At the r²SCAN+rVV10 with HSE06 band edges level, a tetragonal Ti₅Te₄ (110)/tetragonal hafnium oxide (001) Schottky contact (remark: this method failed a lab check: a barrier's change between two metals on one substrate) shows an electron barrier of 1.37 eV and a hole barrier of 4.94 eV.